DFT results

At the DFT (r2SCAN) level, Mg2NbCo5B2 (#127) shows a distance to the convex hull of 138 meV atom⁻¹, a cohesive energy (E_coh) of 4.70 eV atom⁻¹, a density of states at the Fermi level of 0.30 per eV per atom, a Sommerfeld parameter γ from the bare DOS at EF of 7.0 mJ/(mol K²) and a calculated density of 6.81 g/cm³. According to DFT (r2SCAN), Y10Sn3Te3 (P-62m) has a distance to the convex hull of 36 meV atom⁻¹, a cohesive energy (E_coh) of 4.60 eV atom⁻¹, a density of states at the Fermi level of 0.54 per eV per atom, a Sommerfeld parameter γ from the bare DOS at EF of 20.2 mJ/(mol K²), a calculated density of 6.05 g/cm³ and a heat of formation with spin-orbit effects included of -0.987 eV atom⁻¹. At the DFT (r2SCAN) level, Mg4Pt5Ga (#123) shows a distance to the convex hull of 30 meV atom⁻¹, a cohesive energy (E_coh) of 4.66 eV atom⁻¹, a density of states at the Fermi level of 0.27 per eV per atom, a Sommerfeld parameter γ from the bare DOS at EF of 6.4 mJ/(mol K²), a calculated density of 12.36 g/cm³ and a heat of formation with spin-orbit effects included of -0.816 eV atom⁻¹. At the DFT (r2SCAN) level, Mg4Ag3Au2 (#12) shows a distance to the convex hull of 29 meV atom⁻¹, a cohesive energy (E_coh) of 2.83 eV atom⁻¹, a density of states at the Fermi level of 0.27 per eV per atom, a Sommerfeld parameter γ from the bare DOS at EF of 5.76 mJ/(mol K²), a calculated density of 8.48 g/cm³ and a heat of formation with spin-orbit effects included of -0.363 eV atom⁻¹. According to DFT (r2SCAN), MgAg6Zn6 (#71) has a distance to the convex hull of 8 meV atom⁻¹, a cohesive energy (E_coh) of 2.21 eV atom⁻¹, a density of states at the Fermi level of 0.27 per eV per atom, a Sommerfeld parameter γ from the bare DOS at EF of 8.3 mJ/(mol K²) and a calculated density of 8.41 g/cm³. According to DFT (r2SCAN), Sc4NiAu3 (#123) has a distance to the convex hull of 17 meV atom⁻¹, a cohesive energy (E_coh) of 4.63 eV atom⁻¹, a density of states at the Fermi level of 0.63 per eV per atom, a Sommerfeld parameter γ from the bare DOS at EF of 12.00 mJ/(mol K²), a calculated density of 9.34 g/cm³ and a heat of formation with spin-orbit effects included of -0.772 eV atom⁻¹. According to r²SCAN+U+rVV10, MnOAt2 (C2/m) has a distance to the convex hull of 288 meV atom⁻¹, a density of states at the Fermi level of 0.15 per eV per atom, a Sommerfeld parameter γ from the bare DOS at EF of 1.40 mJ/(mol K²), a calculated density of 6.81 g/cm³ and a heat of formation with spin-orbit effects included of -0.688 eV atom⁻¹. According to DFT (r2SCAN), TaFeCoSn (#216) has a distance to the convex hull of 114 meV atom⁻¹, a cohesive energy (E_coh) of 5.23 eV atom⁻¹, a density of states at the Fermi level of 0.24 per eV per atom, a Sommerfeld parameter γ from the bare DOS at EF of 2.24 mJ/(mol K²), a calculated density of 11.98 g/cm³ and a heat of formation with spin-orbit effects included of -0.072 eV atom⁻¹. According to DFT (r2SCAN), SrPdGa2Ge (Imm2) has a distance to the convex hull of 31 meV atom⁻¹, a cohesive energy (E_coh) of 3.70 eV atom⁻¹, a density of states at the Fermi level of 0.29 per eV per atom, a Sommerfeld parameter γ from the bare DOS at EF of 3.45 mJ/(mol K²) and a calculated density of 6.73 g/cm³. At the DFT (r2SCAN) level, Ba4GaSi3 (#25) shows a distance to the convex hull of 14 meV atom⁻¹, a cohesive energy (E_coh) of 3.64 eV atom⁻¹, a density of states at the Fermi level of 0.36 per eV per atom, a Sommerfeld parameter γ from the bare DOS at EF of 6.72 mJ/(mol K²) and a calculated density of 4.47 g/cm³. According to DFT (r2SCAN), HfZrNbAu (P4mm) has a distance to the convex hull of 54 meV atom⁻¹, a cohesive energy (E_coh) of 5.77 eV atom⁻¹, a density of states at the Fermi level of 0.91 per eV per atom, a Sommerfeld parameter γ from the bare DOS at EF of 8.56 mJ/(mol K²), a calculated density of 11.77 g/cm³ and a heat of formation with spin-orbit effects included of -0.311 eV atom⁻¹. Experimentally, Cu3Sn (phase not stated) has a density of 8.9 g/cm³ (298 K). Experimentally, Cu3Sn (ε) has a formation enthalpy of -0.081 eV/atom (298 K). According to DFT (r2SCAN), epsilon-Cu3Sn (#63) has a distance to the convex hull of 31 meV atom⁻¹, a cohesive energy (E_coh) of 3.71 eV atom⁻¹, a density of states at the Fermi level of 0.26 per eV per atom, a Sommerfeld parameter γ from the bare DOS at EF of 2.40 mJ/(mol K²), a calculated density of 9.15 g/cm³ and a heat of formation with spin-orbit effects included of 0.033 eV atom⁻¹.